Calculated properties

Compound, Symmetry, System, Theory, Remark, Result, expt.
ordered PdHg0.5Zn0.5, I4/mmm, -, DFT-r2SCAN, -, magnetic moment 0.00 μB per atom, -
Ta4GeAs3, Pmm2, -, DFT-r2SCAN, -, density 12.16 g/cm3; formation energy with respect to competing phases 66 meV per atom; energy of cohesion 6.03 eV/atom; DOS(EF) 0.41 per eV per atom, -
zinc-blende GaSb, F-43m, -2.4% biaxial strain in the (001) plane, PET-OMAD-S (machine-learned potential), -, energy relative to the unstrained structure 7.659 meV per atom; average in-plane stress (tensile positive) -1.846 GPa, -
Mo, -, uniaxial [111] strain of +1%, PET-MAD-S 1.6 (machine-learned potential), -, energy relative to the unstrained structure 1.144 meV per atom; uniaxial stress σ (positive in tension) 2.396 GPa, -
Rh2FeGe, I4/mmm, -, DFT-r2SCAN, -, magnetic moment 1.03 μB per atom, "Rh2FeGe (L21 type, tetragonally distorted, I4/mmm): saturation moment per atom 0.547 μB (77 K, in 3 kOe field, may be unsaturated)"
B3 ZnO, -, uniaxial [110] strain of -2.4%, DFT-r2SCAN, -, electron effective mass m* 0.18 m₀, unstrained ZnO (P63mc): electron mass 0.27 m_e (mean value)
BaSn2BrF5, P4mm, -, DFT-r2SCAN, -, volume per atom 18.4 Å3/atom, -
TaNbSi, P3m1, -, DFT-PBEsol, doubtful, electron-phonon coupling constant λ 0.593, -
HfZrTi2O8, C222, -, DFT-PBE, doubtful, hole effective mass (harmonic mean over directions) 2.583 m₀, -
La2HgO2Se2, P-3m1, -, "a learned potential, which relaxed it where DFT didn't", -, volume of the structure optimised with an ML potential alone 24.50 Å3/atom; energy of formation from structural optimisation using only a machine-learning force field -2.388 eV/atom; ML-predicted energy above hull at the ML-relaxed geometry 161 meV per atom, -
CuKrI, P4/nmm, -, r²SCAN+D4, -, density 4.52 g/cm3; formation energy with respect to competing phases 32 meV per atom, -
LuInGa2O6, Ibca, -, DFT-r2SCAN, -, enthalpy of formation -2.46 eV/atom, -
ZnC2, P-3m1, -, r²SCAN+rVV10, -, magnetic moment 0.00 μB per atom, -
Zr3CN2, P-3m1, -, DFT-r2SCAN, -, enthalpy of formation -1.69 eV/atom, -
hexagonal Ti6Sn5, -, "double counting: fixed, kelvin: 600", PBEsol+DMFT at 600 K with a fixed double counting, -, magnetic-ion share of the DMFT DOS at the gap edge where that share is smaller (0 if gapless or if a wide band sets the gap) 0.0 %, -
WMoGeSi, Pmm2, -, DFT-PBE, -, electronic DOS in a window of about ±0.2 eV centered on the Fermi energy 0.367 states/eV per atom; mean carrier speed at the Fermi energy 4.191 10⁵ m/s, -